{"compound": "BaSnO3", "space_group": "R-3m", "method": "DFT-r2SCAN", "theoretical band gap [eV]": 3.06, "expt.": "BaSnO3 (Pm-3m): band gap 3.0 eV"}
{"compound": "Cu2ScInO4", "space_group": "P-3m1", "system": "interstitial H, in the growth that favours it most", "method": "r²SCAN with HSE06 band edges", "formation energy with Fermi level in mid gap [eV]": 1.61}
{"compound": "amorphous Ti0.76Zn0.17Ta0.07O1.865", "method": "r²SCAN with HSE06's shift", "remark": "a learned potential made the glass", "theoretical Tauc gap [eV]": 4.039, "refractive index at 633 nm": 2.368}
{"compound": "C4H12Sn", "space_group": "Pnma", "method": "HSE06+D3(BJ)", "mean electron mass [electron masses]": 0.53}
{"compound": "KCeSiS4", "space_group": "P2_1", "method": "r²SCAN+rVV10 shifted to the HSE06 gap", "onset of direct absorption at 1 per μm [eV]": 3.54, "theoretical onset above band gap [eV]": 0.04, "onset of direct absorption at 10 per μm [eV]": 5.49, "direct absorption at 589 nm [per μm]": 0.00, "efficiency of an ideal solar cell 0.5 μm thick by direct absorption [%]": 0.6}
{"compound": "FeSbTe", "space_group": "P2_1/c", "system": "(001) face", "method": "DFT-r2SCAN", "work function [eV]": 4.67}
{"compound": "TiCu3", "space_group": "Pmmn", "system": "-0.5% uniaxial strain along [100]", "method": "DFT-PBEsol", "lowest optical phonon at the zone centre (negative if imaginary) [cm⁻¹]": 118.6}
{"compound": "BiMg2O2(PO4)", "space_group": "Pnma", "system": "point defect Al_Mg, 4c site (0.4, 0.25, 0.19)", "method": "r²SCAN with HSE06 band edges", "remark": "further charges may be stable", "emission width at 300 K (hole capture at charge 0) [eV]": 0.70}